According to r2SCAN+rVV10, amorphous silicon-hydrogen (77 at.% Si and 23 at.% H, ρ = 2.113 g/cm³) (remark: a learned potential made the glass; this method failed its lab check; its conductivities tend to be low) has a Allen-Feldman thermal conductivity at 300 K of 0.580 W/(m K) and a thermal diffusivity at 300 K of 0.343 mm²/s.
At the r2SCAN+rVV10 level, amorphous Hf51Ti49 oxide (remark: a learned potential made the glass; this method failed its lab check; its conductivities tend to be low) shows a Allen-Feldman thermal conductivity at 300 K of 0.910 W/(m K) and a thermal diffusivity at 300 K of 0.348 mm²/s.
According to r2SCAN+rVV10, a-Al0.77Hf0.17Sr0.06O1.56 (remark: a learned potential made the glass; this method failed its lab check; its conductivities tend to be low) has a Allen-Feldman thermal conductivity at 300 K of 1.08 W/(m K) and a thermal diffusivity at 300 K of 0.441 mm²/s.
At the r2SCAN+rVV10 level, a-Ge0.16As0.44P0.07Se0.33 (remark: a learned potential made the glass; this method failed its lab check; its conductivities tend to be low) shows a Allen-Feldman thermal conductivity at 300 K of 0.163 W/(m K) and a thermal diffusivity at 300 K of 0.114 mm²/s.
According to r2SCAN+rVV10, amorphous silicon lanthanum zirconium oxynitride (La/(Si+La+Zr) = 0.26, Zr/(Si+La+Zr) = 0.19, N/(N+O) = 0.35) (remark: a learned potential made the glass; this method failed its lab check; its conductivities tend to be low) has a Allen-Feldman thermal conductivity at 300 K of 0.711 W/(m K) and a thermal diffusivity at 300 K of 0.351 mm²/s.
At the r2SCAN+rVV10 level, a-C (ρ = 3.079 g/cm³) (remark: a learned potential made the glass; this method failed its lab check; its conductivities tend to be low) shows a Allen-Feldman thermal conductivity at 300 K of 2.32 W/(m K) and a thermal diffusivity at 300 K of 1.17 mm²/s.
At the r2SCAN+rVV10 level, a-Si0.89Ba0.11O1.89 (remark: a learned potential made the glass; this method failed its lab check; its conductivities tend to be low) shows a Allen-Feldman thermal conductivity at 300 K of 0.808 W/(m K) and a thermal diffusivity at 300 K of 0.483 mm²/s.
According to r2SCAN+rVV10, amorphous Hf32Te68 oxide (remark: a learned potential made the glass; this method failed its lab check; its conductivities tend to be low) has a Allen-Feldman thermal conductivity at 300 K of 0.507 W/(m K) and a thermal diffusivity at 300 K of 0.245 mm²/s.
At the r2SCAN+rVV10 level, amorphous Sc50Y50 oxide (remark: a learned potential made the glass; this method failed its lab check; its conductivities tend to be low) shows a Allen-Feldman thermal conductivity at 300 K of 1.03 W/(m K) and a thermal diffusivity at 300 K of 0.424 mm²/s.
At the r2SCAN+rVV10 level, amorphous silicon-carbon-hydrogen (20 at.% Si, 72 at.% C and 8 at.% H, ρ = 2.715 g/cm³) (remark: a learned potential made the glass; this method failed its lab check; its conductivities tend to be low) shows a Allen-Feldman thermal conductivity at 300 K of 1.21 W/(m K) and a thermal diffusivity at 300 K of 0.591 mm²/s.
At the r2SCAN+rVV10 level, amorphous hafnium yttrium oxynitride (Y/(Hf+Y) = 0.21, N/(N+O) = 0.08) (remark: a learned potential made the glass; this method failed its lab check; its conductivities tend to be low) shows a Allen-Feldman thermal conductivity at 300 K of 0.852 W/(m K) and a thermal diffusivity at 300 K of 0.341 mm²/s.
At the r2SCAN+rVV10 level, a-Ag0.13Ge0.16Te0.42Se0.29 (remark: a learned potential made the glass; this method failed its lab check; its conductivities tend to be low) shows a Allen-Feldman thermal conductivity at 300 K of 0.145 W/(m K) and a thermal diffusivity at 300 K of 0.108 mm²/s.
According to r2SCAN+rVV10, amorphous Sb45Ge19S36 (remark: a learned potential made the glass; this method failed its lab check; its conductivities tend to be low) has a Allen-Feldman thermal conductivity at 300 K of 0.158 W/(m K) and a thermal diffusivity at 300 K of 0.115 mm²/s.
At the r2SCAN+rVV10 level, a-In0.91Si0.09O1.54 (remark: a learned potential made the glass; this method failed its lab check; its conductivities tend to be low) shows a Allen-Feldman thermal conductivity at 300 K of 0.747 W/(m K) and a thermal diffusivity at 300 K of 0.307 mm²/s.
According to r2SCAN+rVV10, a-Hf0.78Mg0.22O1.78 (remark: a learned potential made the glass; this method failed its lab check; its conductivities tend to be low) has a Allen-Feldman thermal conductivity at 300 K of 0.856 W/(m K) and a thermal diffusivity at 300 K of 0.328 mm²/s.
According to r2SCAN+rVV10, a-Sn0.78Ge0.22O2 (remark: a learned potential made the glass; this method failed its lab check; its conductivities tend to be low) has a Allen-Feldman thermal conductivity at 300 K of 0.756 W/(m K) and a thermal diffusivity at 300 K of 0.311 mm²/s.